Simulation summary

According to r²SCAN+rVV10 with HSE06 band edges, F-43m GaSb(110) on P-4m2 Ga2AsP(112) [zincblende (110)] has a valence band offset ΔEv (positive if lower in Ga2AsP) of 0.42 eV and a conduction band offset ΔEc (positive if lower in Ga2AsP) of -0.72 eV.

According to r2SCAN, CHfMn2Si (Cmcm, no. 63) has a Fermi-level DOS projected onto Hf 5d orbitals (per eV per Hf atom) of 0.44, a Fermi-level DOS projected onto Mn 3d orbitals (per eV per Mn atom) of 0.84, a Fermi-level DOS projected onto Si 3p orbitals (per eV per Si atom) of 0.092 and a Fermi-level DOS projected onto C 2p orbitals (per eV per C atom) of 0.16.

At the r2SCAN level, Al2N4ScY (P4mm, no. 99) shows a formation energy of -1.53 eV atom⁻¹.

According to r²SCAN with HSE06's shift, 76ZnO–24SnO2 glass (mol%) (remark: a learned potential made the glass) has a refractive index at 633 nm of 2.093.

At the r²SCAN+rVV10 level, C14H14CuN8O12 (P-1, no. 2) shows a density-of-states mass of conduction electrons of 12 mₑ, a 300 K effective density of conduction-band states NC of 1e+21 cm⁻³, a gap to the next-higher conduction band in the same spin channel of 0.39 eV, a separation between Ec↑ and Ec↓ of 0.42 eV, a density-of-states mass md* for holes of 10 mₑ and a hole effective density of states (Nv) at 300 K of 8.5e+20 cm⁻³.

At the r2SCAN level, P2SrZr (R3m, no. 160) shows a cell volume per atom of 23.4 Å^3/atom.

According to r²SCAN+D4, a neutral Cs vacancy in CsNa2CuO2 (I4/mmm) (30-atom cell, from the pure elements) has a formation energy of 1.50 eV.

According to r2SCAN, the (110) surface of Sr2Hf3O8 (C2/m) (ending in O over O and Sr, from the bulk band edges) has an E_vac − E_CBM of 1.29 eV.

According to r²SCAN+rVV10, CeLa2Te6Tl3 (C2/m, no. 12) has a hull distance of 0.0 meV atom⁻¹, an E_coh per atom of 4.20 eV atom⁻¹, a theoretical density of 6.70 g cm⁻³ and a formation energy with SOC of -1.257 eV atom⁻¹.

At the r²SCAN+rVV10 level, CaLa5P6 (C2/m) shows a mean Ca Bader volume of 14.5 Å³, a mean La Bader volume of 22.2 Å³ and a mean P Bader volume of 33.7 Å³.

According to HSE06, Ag2CO3 (P21/m, no. 11) (uniaxial strain ε = -1% along [001]) has a largest Ag–ligand distance in the first coordination shell of 2.458 Å.

At the HSE06 level, BaLaTe4 (C2/m) shows a theoretical band gap in the presence of spin-orbit coupling of 0.00 eV.

According to r²SCAN+rVV10, F12MgSb2 (P-1, no. 2) has a nearest-neighbour bond length d(Sb–F) of 1.85 Å and a nearest-neighbour bond length d(Mg–F) of 1.99 Å.

At the r2SCAN level, LaP2Rh (R-3m, no. 166) shows an interband contribution to ε2 at 3 eV of 15 and an interband contribution to ε2 at 5 eV of 8.6.

At the PBEsol level, Mg7Sb (P-6m2, no. 187) shows an electron-phonon resistivity at 300 K of 26.5 μΩ-cm.

At the r2SCAN level, Ag2F8SnSr (P2/m, no. 10) shows a hull distance of 55 meV atom⁻¹, an E_coh per atom of 4.04 eV atom⁻¹, a theoretical density of 5.27 g cm⁻³ and a formation energy with SOC of -2.552 eV atom⁻¹.

At the HSE06 level, ziesite (Cu2O7V2) shows a theoretical Eg (direct) of 3.70 eV.

According to HSE06, Cs3CuF9Pb2 (C2/m, no. 12) has a theoretical band-gap energy of 3.65 eV.

At the r²SCAN+U level, O23Pb8Ti8 (Pm, no. 6) shows a theoretical density of 7.68 g cm⁻³ and a formation energy with respect to competing phases of 69 meV atom⁻¹.

At the HSE06 level, K2O4RbV (I-42m, no. 121) shows a theoretical band-gap energy of 5.44 eV.

According to r²SCAN+U+rVV10, Br6CuKY (C2, no. 5) has a Vzz at the Cu nucleus of -12.6 ×10²¹ V/m², a ηQ(Cu) of 0.01, a modulus of the copper nuclear quadrupole coupling e²Qq/h of 67.0 MHz and a highest pure quadrupole resonance frequency of copper of 33.5 MHz.

At the HSE06 + SOC level, mobile holes (h⁺) in BiF5Zn (C2/c, no. 15) shows a Seebeck coefficient S at T = 900 K and doping concentration 1e+18 cm⁻³ of 769 μV/K, a Seebeck coefficient S at T = 900 K and doping concentration 1e+19 cm⁻³ of 571 μV/K, a Seebeck coefficient S at T = 900 K and doping concentration 1e+20 cm⁻³ of 372 μV/K and a Seebeck coefficient S at T = 900 K and doping concentration 1e+21 cm⁻³ of 172 μV/K.

At the r²SCAN+rVV10 level, Si0.68Ca0.32O0.609N0.714 glass (remark: a learned potential made the glass; this method failed its lab check; its conductivities tend to be low) shows a thermal conductivity at 100 K from Allen-Feldman theory of 0.449 W/(m K), a thermal conductivity at 150 K from Allen-Feldman theory of 0.654 W/(m K), a thermal conductivity at 200 K from Allen-Feldman theory of 0.798 W/(m K), a thermal conductivity at 250 K from Allen-Feldman theory of 0.902 W/(m K), a thermal conductivity at 400 K from Allen-Feldman theory of 1.08 W/(m K) and a thermal conductivity at 500 K from Allen-Feldman theory of 1.14 W/(m K).

According to r²SCAN+rVV10, C16H16F3NO4 (P-1) has a mh at 3° to [001] of 14 mₑ.

According to HSE06, AlIn4N5 (I-4m2, no. 119) has a formation energy of -0.18 eV atom⁻¹.

At the r2SCAN level, BiInNi2Zr2 (I-42d, no. 122) shows a Vzz at the Bi nucleus of 6.79 ×10²¹ V/m², a ηQ(Bi) of 0.00, a modulus of the bismuth nuclear quadrupole coupling e²Qq/h of 69.3 MHz and a highest pure quadrupole resonance frequency of bismuth of 11.5 MHz.

At the HSE06 level, Cs4FeO5Rb2Zn (Cm, no. 8) shows a theoretical Eg (direct) of 2.50 eV.

At the r2SCAN level, Ag3BaSi (P4/nmm, no. 129) shows a Vzz at the Ba nucleus of -0.79 ×10²¹ V/m², a ηQ(Ba) of 0.00, a modulus of the barium nuclear quadrupole coupling e²Qq/h of 4.49 MHz, a highest pure quadrupole resonance frequency of barium of 2.24 MHz, a Vzz at the Si nucleus of 2.18 ×10²¹ V/m² and a ηQ(Si) of 0.00.

At the r2SCAN level, the (001) CaGe2Ni2 surface (I4/mmm, no. 139) (another termination, nonmagnetic calculation) shows an E_vac − EF of 2.39 eV.

According to r2SCAN, Be2MgN2 (P-3m1, no. 164) (remark: no self-trapped carrier was found) has a self-trapping energy EST for electrons of 0.00 eV and an electron self-trapping energy at a metal or metalloid site of 0.00 eV.

At the r2SCAN level, Nb3PdTi4 (Pmmm, no. 47) shows a (ρλ)_max (worst transport axis) of 15.7 ×10⁻¹⁶ Ω m².

According to r2SCAN, FeGe2Hf (Pbam, no. 55) has a magnetic moment per atom of 0.00 μ_B/atom.